Simulation summary

Compound & Symmetry & Functional & Density [g/cm³] & Cohesive energy per atom [eV atom⁻¹] \\
\hline
Na2TcF6 & P42/mnm & DFT-r2SCAN & 3.41 & 4.32 \\